Computed values

## Pd2YZn (No. 59)
r²SCAN results
ε_2 at 3 eV excluding the intraband (Drude) term: 11
ε_2 at 5 eV excluding the intraband (Drude) term: 6.1

## Zr2IrAu (P4/mmm)
r²SCAN results
ε_2 at 3 eV excluding the intraband (Drude) term: 9.9
ε_2 at 5 eV excluding the intraband (Drude) term: 12

## CeSc3Ru3 (R3m)
r²SCAN results
ε_2 at 0.5 eV excluding the intraband (Drude) term: 25
ε_2 at 0.75 eV excluding the intraband (Drude) term: 31
ε_2 at 1 eV excluding the intraband (Drude) term: 32
ε_2 at 1.25 eV excluding the intraband (Drude) term: 29
ε_2 at 1.5 eV excluding the intraband (Drude) term: 25
ε_2 at 2 eV excluding the intraband (Drude) term: 27

## Au8GaY2 (No. 71)
r²SCAN results
ε_2 at 3 eV excluding the intraband (Drude) term: 8.2
ε_2 at 5 eV excluding the intraband (Drude) term: 6.6

## La3OSn (No. 65)
r2SCAN+rVV10 results
ε_2 at 3 eV excluding the intraband (Drude) term: 10
ε_2 at 5 eV excluding the intraband (Drude) term: 6.5

## Rh8PdPt2 (C2/m)
r²SCAN results
ε_2 at 0.5 eV excluding the intraband (Drude) term: 187
ε_2 at 0.75 eV excluding the intraband (Drude) term: 88
ε_2 at 1 eV excluding the intraband (Drude) term: 64
ε_2 at 1.25 eV excluding the intraband (Drude) term: 50
ε_2 at 1.5 eV excluding the intraband (Drude) term: 42
ε_2 at 2 eV excluding the intraband (Drude) term: 27

## Bi3In7Sn2 (No. 10)
r2SCAN+rVV10 results
ε_2 at 0.5 eV excluding the intraband (Drude) term: 207
ε_2 at 0.75 eV excluding the intraband (Drude) term: 120
ε_2 at 1 eV excluding the intraband (Drude) term: 83
ε_2 at 1.25 eV excluding the intraband (Drude) term: 58
ε_2 at 1.5 eV excluding the intraband (Drude) term: 46
ε_2 at 2 eV excluding the intraband (Drude) term: 27

## Mg5ZnIn8 (I-4)
r²SCAN results
ε_2 at 3 eV excluding the intraband (Drude) term: 6.4
ε_2 at 5 eV excluding the intraband (Drude) term: 1.3